First-principles data

Within DFT-r2SCAN, Mg2MnO8Ti3 (space group No. 160) is found to have a unit cell volume (hexagonal axes, 42 atoms) of 459.1 Å³.

Within r²SCAN0, Ba7Ca8PbO16 (space group Pm) is found to have a volume of the unit cell (32 atoms) of 558.4 Å³.

NaFeSnO4 (space group Pmc21) was studied in DFT-HSE06, where its unit cell volume (28 atoms) equals 314.7 Å³.

SnBiSbS4 (space group R3m) was studied in DFT (LDA), where its volume of the conventional unit cell (hexagonal axes, Z = 3) equals 492.2 Å³.

Within SevenNet-0 (machine-learned potential), BaInPt2Sn (space group No. 11) is found to have a unit cell volume of 249.3 Å³ and a number of formula units Z of 2.

lithium alanate (space group No. 14) was studied in r²SCAN0, where its cell volume V (12 atoms) equals 100.3 Å³.

CaSb2Sn2 (space group No. 63) was studied in r²SCAN+rVV10, where its unit-cell volume equals 561.4 Å³, its number of atoms in the cell equals 20 and its volume per atom equals 28.07 Å³.

antiperovskite InNSc3 (space group No. 221) was studied in PET-OMat-S (machine-learned potential), where its unit cell volume equals 89.47 Å³, its number of formula units Z equals 1 and its volume per atom equals 17.89 Å³.

Within r²SCAN+U, F3NaV (space group No. 62) is found to have a volume of the conventional unit cell (Z = 4) of 243.4 Å³ and a volume per atom of 12.17 Å³.

Within DFT-HSE06, SiBCP (space group P3m1) is found to have a unit-cell volume (4 atoms) of 43.76 Å³.

Within r²SCAN+rVV10, Pd2Pt13Th3U2 (space group No. 12) is found to have a volume of the conventional unit cell of 727.2 Å³, a number of formula units Z of 2 and a volume per atom of 18.18 Å³.

Within PBEsol+D3(BJ), Ga2PSb (space group No. 115) is found to have a cell volume V of 94.63 Å³ and a number of formula units Z of 1.

Al4Ru2TaTi (space group No. 99) was studied in DFT-PBEsol, where its cell volume V equals 124.3 Å³ and its number of atoms in the cell equals 8.

TiTa2W2Mo4 (space group C2/m) was studied in PET-OMAD-S (machine-learned potential), where its cell volume equals 285.8 Å³, its number of atoms in the cell equals 18 and its volume per atom equals 15.88 Å³.

KLa2NaO8V2 (space group No. 129) was studied in DFT-r2SCAN, where its volume of the conventional unit cell equals 372.7 Å³, its number of formula units Z equals 2 and its volume per atom equals 13.31 Å³.

Within DFT-PBEsol, La4Sn3Ge (space group Cm) is found to have a unit cell volume (16 atoms) of 476.0 Å³.